DFT results

Within r²SCAN, Ti2CaO5 (#5) is found to have a refractive index for light polarized at θ = 28° from z and φ = 180° from x of 2.143, a refractive index for light polarized at θ = 62° from z and φ = 0° from x of 2.171 and a refractive index n_b (E ∥ b) of 2.309.

Within r²SCAN, the (0001) face of GaBaGe (#194) (Ba-terminated, with Ga beneath and, on the other side, Ga-terminated, with Ge beneath) is found to have a mean surface energy γ of 0.84 J m-2 and a mean tensile surface stress averaged over in-plane directions of 0.4 N/m.

Within r²SCAN, the (3 0 1) face of In2GeS4 (#62) (terminated by 2 S, with 2 S and In beneath) is found to have a surface energy σ of 0.25 J m-2.

Within r2SCAN+rVV10, Ga2SnBi (P21/m) is found to have a V/N of 24.9 Å³/atom.

the Pb(001)/La2O3(0001) interface was studied in r2SCAN+rVV10, where its equilibrium interfacial distance d_0 equals 2.82 Å.

Sc2Y2Si2N (#139) was studied in r²SCAN, where its interband part of Im ε(ω) at a photon energy of 3 eV equals 9.1 and its interband part of Im ε(ω) at a photon energy of 5 eV equals 8.0.

Substitutional In on the Cd site in CdCuAgSiS4 (#82) was studied in HSE, where its donor level (+/0) above E_v equals 1.60 eV, its donor level (+/0) below E_c equals 0.52 eV, its acceptor level (0/−) above E_v equals 1.67 eV and its acceptor level (0/−) below E_c equals 0.45 eV.

InTe2 (C2/m) was studied in r2SCAN+rVV10, where its net magnetization equals 0.00 Bohr magnetons per atom.

C16H10N4 (#14) was studied in r2SCAN+rVV10, where its average C Bader charge equals 0.26 e, its average H Bader charge equals 0.08 e and its average N Bader charge equals -1.26 e.

Mg3B7O13Br (#219) was studied in r²SCAN, where its vibrational Helmholtz energy A_vib at 50 K equals 115 meV per atom, its vibrational Helmholtz energy A_vib at 100 K equals 115 meV per atom, its vibrational Helmholtz energy A_vib at 200 K equals 110 meV per atom, its vibrational Helmholtz energy A_vib at 298 K equals 100 meV per atom, its vibrational Helmholtz energy A_vib at 600 K equals 45 meV per atom and its vibrational Helmholtz energy A_vib at 1000 K equals -76 meV per atom.

Within r²SCAN, In4PtRhY2 (#38) is found to have a σ_abs/V for a small spherical nanoparticle in water at λ = 400–700 nm of 16 μm²/μm³ and a σ_abs/V for a small spherical nanoparticle in water at λ = 700–1350 nm of 6.0 μm²/μm³.

WTiCdO6 (#163) was studied in PET-MAD-S 1.6 (machine-learned potential), where its bulk modulus K equals 133 GPa.

Sc3SiC (#63) was studied in r²SCAN, where its average Bader volume of Sc equals 12.1 Å³, its average Bader volume of Si equals 32.0 Å³ and its average Bader volume of C equals 18.3 Å³.

V2CuO6 (#2) was studied in r²SCAN, where its minimum optical vibrational frequency equals 104 1/cm.

FeK2F5 (#12) was studied in r2SCAN+U, where its formation energy relative to the convex hull equals 0.0 meV per atom and its D_calc equals 3.19 g/cc. In experiments on FeK2F5 (orthorhombic, Pn2_1a, Pna21), the density is 3.16 g/cm³ (measured density).

Within r²SCAN, Ca2ZrTaN4 (P2/m) is found to have a V/N of 12.6 Å³/atom.

Within GGA-PBEsol, Ba4PbO5 (I4/m) (remark: doubtful) is found to have an effective mass of electrons of 0.59 m₀.

Pr3AsS5Cl2 (#9) (for T = 300 K) was studied in r²SCAN, where its intragrain lattice thermal conductivity along a for a grain size of 100 nm equals 0.67 W/m-K, its lattice thermal conductivity κ_L of an individual 100 nm crystallite along the b axis equals 0.79 W/m-K and its κ_L along c in a single 100 nm grain equals 1.0 W/m-K.

121Sb Mössbauer spectroscopy of AgTl2SbCl6 (#14) was studied in r2SCAN+rVV10, where its isomeric shift of Sb referred to InSb equals -10.48 mm/s, its Sb Mössbauer quadrupole coupling constant e²qQ equals -0.18 mm/s, its EFG V_zz (Sb) equals 0.41 ×10²¹ V/m² and its EFG asymmetry parameter η at the Sb site equals 0.37.

Lu2YF3Br6 (#12) was studied in CAM-B3LYP+SOC, where its calculated smallest direct gap equals 8.083 eV.

P63/mmc BN(0001) on R-3m RbSmSe2(0001) was studied in r2SCAN+rVV10, where its ideal work of separation (W_sep) equals 0.183 J m-2, its minimum atom–atom distance between film and substrate equals 3.28 Å and its dipole-induced potential shift at the interface equals 0.0905 eV.

Within HSE, a Mo-on-Te antisite in In2MoO10Te2 (#14) (reduced coordinates (0.39, 0.23, 0.76), position 4e) is found to have a double donor level (2+/+) above E_v of 1.98 eV, a double donor level (2+/+) below E_c of 1.94 eV, a donor level (+/0) above E_v of 2.67 eV, a donor level (+/0) below E_c of 1.25 eV, an acceptor level (0/−) above E_v of 2.99 eV and an acceptor level (0/−) below E_c of 0.93 eV.

Within r2SCAN+SOC, electron carriers in Bi2Ni4Zr3Sb2 (#121) (remark: The undoped crystal's own electrons and holes change the coefficient by 10 μV/K or more up to 10¹⁸ per cm³ at 600 K and up to 10¹⁹ at 900 K, and the second set's often at heavier doping and lower temperature too. Those values hang on the gap, and on giving electrons and holes the same relaxation time. HSE06 gives these bands a gap of 0.59 eV) is found to have a maximum S²σ/τ at 300 K of 13 ×10¹⁰ W/(m K² s), a maximum S²σ/τ at 600 K of 40 ×10¹⁰ W/(m K² s) and a maximum S²σ/τ at 900 K of 69 ×10¹⁰ W/(m K² s).

Within HSE, CaSr2P2 (#36) is found to have a calculated E_gap of 2.11 eV.